{"compound": "senarmontite (diantimony trioxide)", "method": "r2SCANh", "magnetic moment [μB per formula unit]": 0.00}
{"compound": "orthorhombic RbNpO₄", "space_group": "Amm2, no. 38", "method": "PBE", "net magnetic moment [μB/formula unit]": 0.00}
{"compound": "triclinic Hg₅Ga₂Si₂Te₁₁", "space_group": "P1, no. 1", "method": "r2SCAN", "total spin moment [μB/formula unit]": 0.00}
{"compound": "rhombohedral PdReF₆", "space_group": "R3̄, no. 148", "method": "r2SCAN", "total spin moment [μB per formula unit]": 1.00}
{"compound": "monoclinic C₂H₇FeO₈P", "space_group": "P2₁/c, no. 14", "method": "r2SCAN+U+rVV10", "total spin moment per formula unit [μB]": 2.00}
{"compound": "Cd3V2O8", "space_group": "Cmce", "method": "r2SCAN", "total magnetic moment [μB/formula unit]": 0.00}
{"compound": "Tl4SnS4", "space_group": "P21", "method": "r2SCAN", "net moment [μB/formula unit]": 0.00}
{"compound": "orthorhombic Si₂SeS₃", "space_group": "Cccm, no. 66", "method": "r2SCAN+rVV10", "net magnetic moment [μB/formula unit]": 0.00}
{"compound": "hexagonal HfReSi", "space_group": "P6̄2m, no. 189", "method": "r2SCAN", "net magnetisation [μB per formula unit]": 0.00}
{"compound": "ScPtB2", "space_group": "Pnma", "method": "r2SCAN", "net moment [μB/formula unit]": 0.00}
{"compound": "orthorhombic MnCoB₂", "space_group": "Pmn2₁, no. 31", "method": "WC", "remark": "other calculations of this phase find no net moment", "net moment [μB/formula unit]": 1.97}
{"compound": "orthorhombic Mn₂FeAl", "space_group": "Pmma, no. 51", "method": "r2SCAN", "total spin moment [μB per formula unit]": 0.00}
{"compound": "Co2Pd", "space_group": "P-3m1", "method": "PBEsol", "total magnetic moment [μB/formula unit]": 3.69}
{"compound": "tetragonal ZrNb", "space_group": "P4/mmm, no. 123", "method": "r2SCAN", "magnetic moment per formula unit [μB]": 0.00}
{"compound": "BeF2", "space_group": "P42/nmc", "method": "r2SCAN+rVV10", "total magnetic moment [μB per formula unit]": 0.00}
{"compound": "rhombohedral CrMoO₃", "space_group": "R3̄c, no. 167", "method": "LDA+U", "remark": "another spin order may be lower", "magnetic moment [μB/formula unit]": 6.0}